monoclinic NbFe2Pt8 (space group C2/m, No. 12)
functional: r²SCAN
zz component of the Nb electric-field-gradient tensor in its principal axis system: -1.19 ×10²¹ V/m²
quadrupole asymmetry parameter for niobium: 0.31
Nb quadrupolar coupling constant CQ (absolute value): 9.19 MHz
highest ν_NQR(Nb): 1.52 MHz
zz component of the Fe electric-field-gradient tensor in its principal axis system: 0.96 ×10²¹ V/m²
quadrupole asymmetry parameter for iron: 0.92

orthorhombic Sc6ZnGa5 (space group Cmmm, No. 65)
functional: r²SCAN
zz component of the Zn electric-field-gradient tensor in its principal axis system: -0.08 ×10²¹ V/m²
quadrupole asymmetry parameter for zinc: 0.74
Zn quadrupolar coupling constant CQ (absolute value): 0.246 MHz
highest ν_NQR(Zn): 0.068 MHz

orthorhombic Ca3Au3In (space group Pnma, No. 62)
functional: r²SCAN
zz component of the In electric-field-gradient tensor in its principal axis system: -4.21 ×10²¹ V/m²
quadrupole asymmetry parameter for indium: 0.74
In quadrupolar coupling constant CQ (absolute value): 78.5 MHz
highest ν_NQR(In): 12.5 MHz

triclinic Sb2F13 (space group P-1, No. 2)
functional: r2SCAN+rVV10
zz component of the Sb electric-field-gradient tensor in its principal axis system: 10.5 ×10²¹ V/m²
quadrupole asymmetry parameter for antimony: 0.19
Sb quadrupolar coupling constant CQ (absolute value): 137 MHz
highest ν_NQR(Sb): 40.9 MHz

Hf3CuZn12 (space group P4/mmm)
functional: r²SCAN
zz component of the Cu electric-field-gradient tensor in its principal axis system: -0.90 ×10²¹ V/m²
quadrupole asymmetry parameter for copper: 0.00
Cu quadrupolar coupling constant CQ (absolute value): 4.80 MHz
highest ν_NQR(Cu): 2.40 MHz

Cs2BeHfSe4 (space group Fddd)
functional: r2SCAN+rVV10
zz component of the Se electric-field-gradient tensor in its principal axis system: 11.4 ×10²¹ V/m²
quadrupole asymmetry parameter for selenium: 0.27

trigonal CoRhSb2 (space group P-3m1, No. 164)
functional: r²SCAN
zz component of the Sb electric-field-gradient tensor in its principal axis system: 8.82 ×10²¹ V/m²
quadrupole asymmetry parameter for antimony: 0.02
Sb quadrupolar coupling constant CQ (absolute value): 116 MHz
highest ν_NQR(Sb): 34.7 MHz

ScNiIrZn (space group Pmmm)
functional: r²SCAN
zz component of the Sc electric-field-gradient tensor in its principal axis system: 2.69 ×10²¹ V/m²
quadrupole asymmetry parameter for scandium: 0.18
Sc quadrupolar coupling constant CQ (absolute value): 14.3 MHz
highest ν_NQR(Sc): 3.06 MHz
zz component of the Ni electric-field-gradient tensor in its principal axis system: 2.91 ×10²¹ V/m²
quadrupole asymmetry parameter for nickel: 0.51

orthorhombic CsHTe (space group Amm2, No. 38)
functional: r2SCAN+rVV10
zz component of the H electric-field-gradient tensor in its principal axis system: 3.03 ×10²¹ V/m²
quadrupole asymmetry parameter for hydrogen: 0.00
H quadrupolar coupling constant CQ (absolute value): 0.210 MHz
highest ν_NQR(H): 0.157 MHz
zz component of the Te electric-field-gradient tensor in its principal axis system: 85.8 ×10²¹ V/m²
quadrupole asymmetry parameter for tellurium: 0.00

triclinic C16H20CoO10 (space group P-1, No. 2)
functional: r2SCAN+rVV10
zz component of the Co electric-field-gradient tensor in its principal axis system: -12.7 ×10²¹ V/m²
quadrupole asymmetry parameter for cobalt: 0.36
Co quadrupolar coupling constant CQ (absolute value): 129 MHz
highest ν_NQR(Co): 27.2 MHz

Ca6ZnGa (space group I4/mmm)
functional: r²SCAN
zz component of the Zn electric-field-gradient tensor in its principal axis system: -1.60 ×10²¹ V/m²
quadrupole asymmetry parameter for zinc: 0.00
Zn quadrupolar coupling constant CQ (absolute value): 4.72 MHz
highest ν_NQR(Zn): 1.42 MHz
zz component of the Ga electric-field-gradient tensor in its principal axis system: 1.20 ×10²¹ V/m²
quadrupole asymmetry parameter for gallium: 0.00

SnSiP (space group Cmcm)
functional: r2SCAN+rVV10
zz component of the Sn electric-field-gradient tensor in its principal axis system: 8.11 ×10²¹ V/m²
quadrupole asymmetry parameter for tin: 0.95
zz component of the Si electric-field-gradient tensor in its principal axis system: 1.33 ×10²¹ V/m²
quadrupole asymmetry parameter for silicon: 0.48
zz component of the P electric-field-gradient tensor in its principal axis system: -2.36 ×10²¹ V/m²
quadrupole asymmetry parameter for phosphorus: 0.12

rhombohedral FrRbI2 (space group R-3m, No. 166)
functional: r2SCAN+rVV10
zz component of the Fr electric-field-gradient tensor in its principal axis system: -5.88 ×10²¹ V/m²
quadrupole asymmetry parameter for francium: 0.00
zz component of the Rb electric-field-gradient tensor in its principal axis system: 0.79 ×10²¹ V/m²
quadrupole asymmetry parameter for rubidium: 0.00
Rb quadrupolar coupling constant CQ (absolute value): 2.56 MHz
highest ν_NQR(Rb): 1.28 MHz

NbFe4Ir (space group F-43m)
functional: r²SCAN
zz component of the Nb electric-field-gradient tensor in its principal axis system: 0.00 ×10²¹ V/m²
zz component of the Fe electric-field-gradient tensor in its principal axis system: -4.91 ×10²¹ V/m²
quadrupole asymmetry parameter for iron: 0.00
zz component of the Ir electric-field-gradient tensor in its principal axis system: 0.00 ×10²¹ V/m²

monoclinic Pd5RhSe12 (space group C2/m, No. 12)
functional: r2SCAN+rVV10
zz component of the Rh electric-field-gradient tensor in its principal axis system: 4.07 ×10²¹ V/m²
quadrupole asymmetry parameter for rhodium: 0.02

tetragonal Ca2Pt4AgGa3 (space group P-4m2, No. 115)
functional: r²SCAN
zz component of the Ca electric-field-gradient tensor in its principal axis system: 1.89 ×10²¹ V/m²
quadrupole asymmetry parameter for calcium: 0.20
Ca quadrupolar coupling constant CQ (absolute value): 1.86 MHz
highest ν_NQR(Ca): 0.397 MHz
zz component of the Ag electric-field-gradient tensor in its principal axis system: -0.44 ×10²¹ V/m²
quadrupole asymmetry parameter for silver: 0.00